DFT results

r2SCAN+U+rVV10 run on Tl₂MnCl₂F₂ [I4/mmm] finished: separation of the two highest valence bands in the VBM spin channel = 0.00 eV
r2SCAN+U run on InCrF₆ [R3̄] finished: mean Bader charge on indium atoms = 2.26 e, mean Bader charge on chromium atoms = 2.10 e, mean Bader charge on fluorine atoms = -0.73 e
DFT-HSE06 run on V₃O₄F₂ [Pc] finished: calculated energy band gap = 1.80 eV
DFT-r2SCAN run on Pd₇Ga [Fm3̄m] finished: 4d-projected local density of states at the Fermi level per eV per palladium atom = 1.46, 4s-projected local density of states at the Fermi level per eV per gallium atom = 0.13, 4p-projected local density of states at the Fermi level per eV per gallium atom = 0.17